First-principles data

Ba2TeSe3 (space group Immm), neutral Se vacancy by r²SCAN+rVV10 => change of the net moment by a vacancy 0.00 μB
tetragonal GdCo₉Si₂ (gadolinium cobalt silicide) (space group No. 141) by r2SCAN meta-GGA => shear modulus 62.8 GPa, Young's modulus 167 GPa, Poisson ratio 0.33, density 8.39 g/cm³, hydrostatic bulk modulus 153 GPa, universal anisotropy index 0.36
rhombohedral Ag₆(TeO₆)(O₂) (space group No. 148) by r2SCAN meta-GGA => shear modulus 10.9 GPa, Young's modulus 30.4 GPa, Poisson ratio 0.39, density 7.20 g/cm³, hydrostatic bulk modulus 45.2 GPa, universal anisotropy index 2.1
orthorhombic Nb-Cr-Co compound NbCrCo (space group No. 74) by r2SCAN meta-GGA => unscreened plasma energy of free electrons 3.42 eV, least unscreened plasma energy over polarisations 3.21 eV, lowest plasmon 9.87 eV, sunlight absorbed by an opaque piece 37 %, daylight through a 10 nm film 12 %, width of hyperbolic range 0.00 eV
BaPdZn2Ga (space group Imm2) by r2SCAN meta-GGA => interband ε2 (0.5 eV) 45, interband ε2 (0.75 eV) 33, interband ε2 (1 eV) 39, interband ε2 (1.25 eV) 34, interband ε2 (1.5 eV) 22, interband ε2 (2 eV) 12
C4H18N2O9P2 (space group P-1) by r²SCAN+rVV10 => mean Bader charge (C) 0.41 e, mean Bader charge (H) 0.34 e, mean Bader charge (P) 3.86 e, mean Bader charge (O) -1.46 e, mean Bader charge (N) -1.17 e
In(101) in contact with Ca-terminated CaZrO₃(010) by r²SCAN+rVV10 => spacing 2.64 Å
tetragonal Mg-Zr-In compound MgZr₂In₃ (space group No. 123) by r²SCAN+D3(BJ)-ATM => density of states within about 0.4 eV of the Fermi level 0.495 states/eV per atom
monoclinic RuSe₂ (ruthenium selenide) (space group No. 12), [001], [010] shear strain component = +3.6% by HSE06+D3(BJ) => calculated band gap 0.00 eV; vs expt.: unstrained RuSe2 (Pa-3): band gap 0.9 eV
Sr₃Si₀.₈₇₅Ge₀.₁₂₅O (space group No. 62), random-alloy phase by r²SCAN+rVV10 => volume 25.4 Å³/atom
tetragonal BaTaO₂N (space group No. 123) by r2SCAN meta-GGA => mean electronic permittivity 8.12
hexagonal La₅RuGe₃ (lanthanum ruthenium germanide) (space group No. 193) by r2SCAN meta-GGA => volume 28.6 Å³/atom